{"formula": "Bi3InNb12O36", "sg": "Cm, No. 8", "xc": "r2SCANh", "magnetic moment [μB/formula unit]": 0.00}
{"formula": "Ba2BiVO6", "sg": "P4/mmm, No. 123", "xc": "DFT (r2SCAN)", "remark": "another spin order may be lower", "total spin moment [μB/formula unit]": 0.81}
{"formula": "ZnPuF5", "sg": "C2/c, No. 15", "xc": "r2SCAN+U", "magnetic moment [μB/formula unit]": 0.00}
{"formula": "CsTi4Ru4Os6Al4As2", "sg": "I4/mmm, No. 139", "xc": "DFT (r2SCAN)", "magnetic moment per formula unit [μB]": 0.00}
{"formula": "CaFeSi2", "sg": "P21/m, No. 11", "xc": "DFT (r2SCAN)", "total magnetic moment [μB/formula unit]": 0.00}
{"formula": "Li2ReBr6", "sg": "R-3, No. 148", "xc": "hybrid DFT (HSE06)", "remark": "not the ground state", "net moment [μB per formula unit]": 3.00}
{"formula": "CsNiCrBr6", "sg": "F-43m, No. 216", "xc": "DFT-PBE", "net magnetic moment [μB per formula unit]": 5.00}
{"formula": "NaTeO2F", "sg": "Pnma, No. 62", "xc": "DFT (r2SCAN)", "magnetic moment per formula unit [μB]": 0.00}
{"formula": "Fe2Se3O9", "sg": "P63/m, No. 176", "xc": "LDA+U", "remark": "not the ground state", "magnetic moment [μB/formula unit]": 10.00}
{"formula": "Ba2PN3", "sg": "Cmcm, No. 63", "xc": "DFT-PBE", "net magnetic moment [μB per formula unit]": 0.00}
{"formula": "CuCdO2", "sg": "P21/c, No. 14", "xc": "r2SCAN+U", "magnetic moment [μB/formula unit]": 1.0}
{"formula": "CsKHgGeTe4", "sg": "C2/c, No. 15", "xc": "r2SCAN+rVV10", "total magnetic moment [μB per formula unit]": 0.00}
{"formula": "Ba2HfNb4O9", "sg": "P4/mmm", "xc": "DFT (r2SCAN)", "magnetic moment [μB per formula unit]": 0.00}
{"formula": "NiPdSi", "sg": "P-62m, No. 189", "xc": "DFT (r2SCAN)", "magnetic moment [μB/formula unit]": 0.00}
{"formula": "Co8InSiAl6", "sg": "Fmmm", "xc": "optPBE-vdW", "remark": "another spin order may be lower", "net moment [μB/formula unit]": 1.45}
{"formula": "Dy2Ni2As", "sg": "P63/mmc, No. 194", "xc": "DFT (r2SCAN)", "remark": "4f moments left out; the magnetic order is undecided", "total spin moment [μB per formula unit]": 0.67}
{"formula": "Cd3MnSe4", "sg": "R3m", "xc": "HSE12s", "remark": "not the ground state", "total magnetic moment [μB/formula unit]": 5.00}
{"formula": "DyY", "sg": "P-6m2, No. 187", "xc": "DFT (LDA)", "remark": "another spin order may be lower", "magnetic moment [μB per formula unit]": 4.64}
{"formula": "FeIr4Ge3", "sg": "P4/mmm", "xc": "rev-vdW-DF2", "remark": "another spin order may be lower", "magnetic moment per formula unit [μB]": 3.18}
{"formula": "Ba10CuB5N12", "sg": "C2/m, No. 12", "xc": "r2SCAN+rVV10", "net moment [μB/formula unit]": 0.00}
{"formula": "Pb7Ni8NbI8O48", "sg": "P1", "xc": "hybrid DFT (HSE06)", "remark": "the magnetic order is undecided", "total spin moment [μB/formula unit]": 5.00}
{"formula": "Cu3Ge", "sg": "I4/mmm, No. 139", "xc": "DFT-PBEsol", "net moment [μB/formula unit]": 0.00}
{"formula": "BaLa2MnN4", "sg": "Cmcm, No. 63", "xc": "DFT (r2SCAN)", "magnetic moment [μB/formula unit]": 0.00}
{"formula": "Ba2CuWO6", "sg": "I4/mmm, No. 139", "xc": "RPBE", "net magnetic moment [μB per formula unit]": 0.00}
{"formula": "Ca2InTaO6", "sg": "I4/m, No. 87", "xc": "DFT (r2SCAN)", "net moment [μB/formula unit]": 0.00}
{"formula": "AgAlI4", "sg": "I-4", "xc": "r2SCAN+rVV10", "magnetic moment [μB/formula unit]": 0.00}
{"formula": "Cu5Be3Zn2", "sg": "P4/mmm", "xc": "DFT (r2SCAN)", "magnetic moment [μB per formula unit]": 0.00}
{"formula": "Tl2BiSbTe4", "sg": "P2/m, No. 10", "xc": "r2SCAN+rVV10", "total spin moment [μB per formula unit]": 0.00}
{"formula": "YAuPb", "sg": "F-43m, No. 216", "xc": "r2SCAN+rVV10", "total spin moment [μB per formula unit]": 0.00}
{"formula": "Dy2CuGe4O12", "sg": "P-1, No. 2", "xc": "DFT (r2SCAN)", "remark": "4f moments left out; the magnetic order is undecided", "net magnetic moment [μB per formula unit]": 1.00}
{"formula": "Cs3VO4", "sg": "Pmmn, No. 59", "xc": "DFT-PBE", "net magnetic moment [μB/formula unit]": 0.00}
{"formula": "BiTe", "sg": "P-3m1, No. 164", "xc": "r2SCAN+rVV10", "magnetic moment per formula unit [μB]": 0.00}